First-principles data

formula & space group & method & result \\
\hline
Ti$_2$MoAl & P4/mmm & LDA & conventional cell volume (4 atoms) 60.89 Å³ \\
Ga$_2$NP & R3m & PBE & conventional cell volume (hexagonal axes) 194.0 Å³; number of formula units Z 3 \\